First-principles data

formula	symmetry	system	measured	method	remark	result
Sc3SbN2	P63/mmc	-	-	r²SCAN	-	L* (CIELAB colour) 79; CIELAB a* 0.00; colour coordinate b* 25; CIELAB chroma C* 25
L12 NbRu3	Pm-3m	(311) surface, 4.6 Å film	-	DFT-LDA	-	mean density of states in a window of roughly ±0.2 eV centred on E$_F$ 1.318 states/eV per atom
CuRh$_2$O$_3$(OH)	P2$_1$/m	-	-	HSE	-	calculated minimum direct band gap 2.70 eV
La$_3$AlO$_6$	Cmc2$_1$	Zr dopant on a La site (Zr$_{\mathrm{La}}$), site 8b at 0.19 0.39 0.04, in the growth that favours it most	-	r2SCAN with HSE06 band edges	-	ΔH$_f$ (E$_F$ = E$_{VBM}$ + E$_g$/2) -0.05 eV
zincblende boron arsenide	-	vacancy-mediated P diffusion on the As sublattice, singly positive	-	HSE	r2SCAN's barrier changed by +0.53 eV from the smaller supercell to the larger, so it may not be converged in the cell's size; The final single points moved r2SCAN's barrier by -0.16 eV, so it depends on the k-points, or on which electronic state a run finds; In r2SCAN the search met a form with two or more host atoms on other elements' sites, 4.3 eV under the path's top; In r2SCAN a state with 2 unpaired electrons is lower at the lowest form or the saddle, and no path was calculated in it	migration barrier for 3D percolation 5.72 eV
Cd4ZnTe5	I-4m2	-	-	LC-ωPBE	-	lowest zone-center optical phonon frequency (negative if imaginary) 34.05 1/cm
RuCu$_3$Al$_3$	R3m	-	-	r2SCAN+rVV10	doubtful: it includes the strain energy of another functional's geometry	formation energy from the elements -0.1 eV/atom
RbInBiH	P3m1	-	-	r²SCAN	-	stiffness matrix element C33 21.48 GPa; stiffness matrix element C44 12.54 GPa; ν$_{VRH}$ 0.239; longitudinal wave speed c$_L$ in a polycrystal 2.632 km/s; transverse elastic wave velocity in the polycrystal 1.542 km/s; Θ$_D$ (elastic) 161.6 K
α-titanium	P6$_3$/mmc	+0.5% uniaxial strain along [11-20]	-	GGA-PBEsol	-	mean density of states in a window of roughly ±0.2 eV centred on E$_F$ 1.131 states/eV per atom; mean Fermi velocity ⟨v$_F$⟩ 2.689 10⁵ m/s; strain energy 0.210 meV atom⁻¹; stress along the uniaxial loading direction (positive for tension) 0.682 GPa
Y$_4$CoAu	P$\bar{1}$	-	-	r²SCAN	-	Fermi-level DOS including spin-orbit effects 0.71 per eV per atom
barium nitride hydride (Ba$_2$NH)	R$\bar{3}$m	-	-	r²SCAN	-	isochoric specific heat capacity (298 K) 0.294 J/(g K)
Y$_2$RuAl$_4$Ge$_2$	I4/mmm	-	-	r²SCAN	-	elastic modulus c$_{11}$ 171 GPa; elastic modulus c$_{12}$ 54.6 GPa; elastic modulus c$_{13}$ 52.2 GPa; elastic modulus c$_{33}$ 191 GPa; elastic modulus c$_{44}$ 57.8 GPa; elastic modulus c$_{66}$ 62.3 GPa
frankdicksonite (barium fluoride)	-	neutral H interstitial (H$_{\mathrm{i}}$), 24-atom cell	-	DFT-LDA	-	net spin magnetisation per cell 1 μ_B; largest atomic spin magnetic moment 0.608 μ_B
Cu2InGaO4	P-3m1	-	-	r²SCAN	-	shear modulus 46.8 GPa; elastic modulus 127 GPa; Poisson coefficient 0.36; mass per unit volume 6.36 g/cc; bulk modulus B 143 GPa; A^U 2.2
Ca$_2$Ir$_2$Sn$_3$	C2/m	-	-	r²SCAN	-	V$_{zz}$(Ca) -3.50 ×10²¹ V/m²; Ca quadrupolar asymmetry parameter η$_Q$ 0.36; modulus of the calcium nuclear quadrupole coupling e²Qq/h 3.45 MHz; highest Ca NQR frequency 0.730 MHz
GeV$_4$S$_8$	I$\bar{4}$m2	-	-	r²SCAN	-	V$_{zz}$(Ge) 0.29 ×10²¹ V/m²; Ge quadrupolar asymmetry parameter η$_Q$ 0.00; modulus of the germanium nuclear quadrupole coupling e²Qq/h 1.36 MHz; highest Ge NQR frequency 0.226 MHz; V$_{zz}$(V) -1.99 ×10²¹ V/m²; V quadrupolar asymmetry parameter η$_Q$ 0.39
MgHgTe$_2$	Pmn2$_1$	-	-	r²SCAN	-	Θ$_D$ (elastic) 158.4 K
TlGaOSe	Pca2$_1$	-	-	r2SCAN+rVV10	-	V$_{zz}$(Tl) 10.4 ×10²¹ V/m²; Tl quadrupolar asymmetry parameter η$_Q$ 0.81; V$_{zz}$(Ga) -5.21 ×10²¹ V/m²; Ga quadrupolar asymmetry parameter η$_Q$ 0.58; modulus of the gallium nuclear quadrupole coupling e²Qq/h 21.6 MHz; highest Ga NQR frequency 11.4 MHz
LaY3O6	C2	Zr on La's site, site 2a at 0 0 0, in the growth that favours it most	-	r2SCAN with HSE06 band edges	further charges may be stable	E$_f$(q = +1, E$_F$ = E$_{VBM}$) -4.04 eV; E$_f$(q = -1, E$_F$ = E$_{VBM}$) 5.86 eV
EuCuTeO$_6$	P$\bar{3}$1c	at 300 K	-	r²SCAN	-	third- to second-order force ratio F$_3$/F$_2$ in percent at classical thermal displacements 15; four-phonon percentage of the total scattering rate of heat-carrying phonons 3; percentage contribution of tunneling to thermal conductivity 3
Sc5SbS4Te5	P3m1	-	-	r2SCAN+D3(BJ)	-	formation energy from the elements -1.5 eV/atom
Ag$_2$BeSiSe$_4$	I$\bar{4}$	electrons in the conduction band	-	HSE06 + SOC	-	maximum power factor per unit relaxation time (PF/τ) at 300 K 1.7 ×10¹⁰ W/(m K² s); maximum power factor per unit relaxation time (PF/τ) at 600 K 6.3 ×10¹⁰ W/(m K² s); maximum power factor per unit relaxation time (PF/τ) at 900 K 16 ×10¹⁰ W/(m K² s)
BaAsSe2	C2	electrons	-	r2SCAN + SOC	-	thermopower S with 1e+18 carriers/cm³ at 300 K -462 uV/K; thermopower S with 1e+19 carriers/cm³ at 300 K -268 uV/K; thermopower S with 1e+20 carriers/cm³ at 300 K -104 uV/K; thermopower S with 1e+21 carriers/cm³ at 300 K -33 uV/K
zirconium tritelluride (ZrTe$_3$)	Cmcm	-	ZrTe3 (P21/m): density = 6970 kg/m³	r2SCAN+rVV10	elastically unstable	mass per unit volume 6.57 g/cc
Sc$_2$HfZrP$_4$	P2/m	-	-	r²SCAN	-	unscreened Drude plasma frequency ħω_p 5.28 eV; lowest bare plasma energy over all polarisations 5.07 eV; lowest plasmon energy 18.61 eV; total solar absorptance of an opaque surface 52 %; visible light transmittance of a 10 nm film 42 %; bandwidth of hyperbolic dispersion 0.00 eV
Ga$_4$B$_3$P$_7$	R3	-	-	MVS	-	hole effective mass (harmonic mean over directions) 0.296 m0
Cs2AgZn2F7	I4/mmm	-	-	HSE	-	calculated E$_g$ 5.2 eV
Sc$_2$Fe$_3$Ga	R$\bar{3}$m	-	-	r²SCAN	-	elastic modulus c$_{11}$ 220 GPa; elastic modulus c$_{12}$ 61.0 GPa; elastic modulus c$_{13}$ 52.3 GPa; elastic modulus c$_{33}$ 201 GPa; elastic modulus c$_{44}$ 59.4 GPa; elastic modulus c$_{14}$ 3.5 GPa
cubic HfO$_2$(110)/triclinic HfZrO$_4$(001) [baddeleyite (001)] heterointerface	-	-	-	r2SCAN+rVV10 with HSE06 band edges	-	VBO (film − the substrate) 0.17 eV; CBO (film − the substrate) 0.24 eV
zinc manganite (ZnMn$_2$O$_4$)	Cm	-	-	r2SCAN+U	-	B/G 2.91; longitudinal sound velocity 6.89 km/s; shear sound velocity 3.35 km/s; Debye-averaged speed of sound 3.76 km/s; Debye characteristic temperature 507 K; minimum lattice thermal conductivity 1.5 W/m·K
monoclinic hafnium oxide	-	Mg–Mg complex (Mg$_{\mathrm{Hf}}$–Mg$_{\mathrm{Hf}}$)	-	PBE0	the host may rearrange around Mg_Hf–Mg_Hf(0)	E$_b$ for (Mg$_{\mathrm{Hf}}$–Mg$_{\mathrm{Hf}}$)[0] formed from Mg$_{\mathrm{Hf}}$[0] + Mg$_{\mathrm{Hf}}$[0] (> 0 is attractive) 0.75 eV
SrAg2SnGe	I4mm	-	-	r²SCAN	-	Sr 4d projected DOS at the Fermi level (states/eV per Sr atom) 0.26; Ag 4d projected DOS at the Fermi level (states/eV per Ag atom) 0.070; Sn 5s projected DOS at the Fermi level (states/eV per Sn atom) 0.041; Sn 5p projected DOS at the Fermi level (states/eV per Sn atom) 0.49; Ge 4s projected DOS at the Fermi level (states/eV per Ge atom) 0.041; Ge 4p projected DOS at the Fermi level (states/eV per Ge atom) 0.39